Calculated properties

Formula & Symmetry & Theory & Result \\
\hline
Si2AsH4 & R-3, #148 & r²SCANh & volume of the conventional unit cell (hexagonal axes, 126 atoms) 4302 Å³ \\
NbAl5 & Cm, #8 & r²SCAN+D3(BJ)+SOC & volume of the unit cell (Z = 2) 191.1 Å³ \\